{"formula": "orthorhombic LaCo2GeN", "sg": "Cmcm", "xc": "r2SCAN+DMFT at 600 K with a fixed double counting, paramagnetic", "energy gap from paramagnetic DMFT [eV]": 0.0, "largest single-axis instantaneous local moment from dynamical mean-field theory [μ_B]": 1.50, "largest screened local moment along one axis from paramagnetic DMFT [μ_B]": 0.34}
{"formula": "orthorhombic Er-Cu-Al compound Er6Cu2Al", "sg": "Immm", "xc": "r²SCAN", "remark": "4f levels left out", "calculated bandgap energy [eV]": 0.00}
{"formula": "tetragonal BaCu2BiSb (barium copper bismuth antimonide)", "sg": "P4/nmm", "xc": "r2SCAN+rVV10", "Fermi-level density of states g(EF) in the presence of SOC [per eV per atom]": 0.35}
{"formula": "WMoSeTe3", "sg": "P-6m2", "xc": "r2SCAN+rVV10", "orientationally averaged effective hole mass (harmonic average) [mₑ]": 0.678}